According to PET-MAD-S 1.6 (machine-learned potential), stishovite (SiO2) [P42/mnm] has a unit-cell volume (Z = 2) of 46.75 Å³.
According to GGA-PBEsol, AlGaInAs3 [Cm, no. 8] has a cell volume of 293.6 Å³, a number of atoms in the cell of 12 and a volume per atom of 24.47 Å³.
At the GGA-PBE level, ZnCr2O4 [I41/amd] shows a unit cell volume (28 atoms) of 295.7 Å³ and a volume per atom of 10.56 Å³.
At the r²SCAN level, Sr2IrO5 [Pnma] shows a unit cell volume (32 atoms) of 433.0 Å³.
At the optB86b-vdW level, VK2SbSe2S3 [P21/m, no. 11] shows a unit cell volume (18 atoms) of 518.4 Å³ and a volume per atom of 28.80 Å³.
According to r2SCAN+rVV10, SnTaZrSe6 [Cm, no. 8] has a volume of the unit cell (18 atoms) of 450.3 Å³.
According to SevenNet-0 (machine-learned potential), ordered SrZn0.5Cd0.5OSe [Cm, no. 8] has a volume of the conventional unit cell of 369.8 Å³ and a number of atoms in the cell of 16.
At the LAK level, spinel Cr2CdSe4 [Fd-3m, no. 227] shows a cell volume (56 atoms) of 1328 Å³ and a volume per atom of 23.72 Å³.
According to r²SCAN, Gd4B2N5 [C2/m] has a cell volume V of 283.8 Å³, a number of formula units Z of 2 and a volume per atom of 12.90 Å³.
According to MACE-MPA-0 (machine-learned potential), Ge5Sn [I-4m2] has a conventional cell volume (12 atoms) of 301.9 Å³.
At the r2SCAN+rVV10 level, Al2ScLaO6 [P4/mmm, no. 123] shows a unit-cell volume of 100.6 Å³ and a number of atoms in the cell of 10.
At the r²SCAN level, Li6Nb2O7 [P-1] shows a unit cell volume of 147.4 Å³ and a number of formula units Z of 1.